AuAlTe2 (space group No. 166) | DFT-PBE | volume of the unit cell (hexagonal axes, 12 atoms) 294.9 Å³
Hf2NbFe8Al (space group No. 160) | DFT-r2SCAN | unit cell volume (hexagonal axes) 495.4 Å³ | number of atoms in the cell 36
ZnWSe4 (space group C2/c) | r2SCAN+rVV10 | unit cell volume (Z = 4) 600.8 Å³
PrFe3CoSi4 (space group No. 139) | DFT-r2SCAN | volume of the conventional unit cell (Z = 4) 473.8 Å³
Ca8YBiS4F14 (space group No. 99) | r2SCAN+rVV10 | cell volume V (28 atoms) 445.2 Å³ | volume per atom 15.90 Å³
Na2MgSnSe4 (space group No. 82) | AM05 | conventional cell volume 479.2 Å³ | number of atoms in the cell 16 | volume per atom 29.95 Å³
Cd4Hg2MgZnTe8 (space group No. 1) | DFT-r2SCAN | cell volume 547.7 Å³ | number of formula units Z 1 | volume per atom 34.23 Å³
TiSiO4 (space group I41md) | SevenNet-l3i5 (machine-learned potential) | unit cell volume 224.2 Å³ | number of formula units Z 4 | volume per atom 9.341 Å³